Simulation summary

DFT (r2SCAN) predicts that Ca3Na2Br6Cl2 (space group R-3m) has a r2SCAN gap without the coupling of 5.41 eV.
hybrid DFT (HSE06) predicts that PbCd3Se4 (space group Pm-3m) (remark: doubtful: the cell and its end members may not have kept one structure) has an energy of mixing from PbSe and CdSe in the Fm-3m structure of 47.72 meV/atom.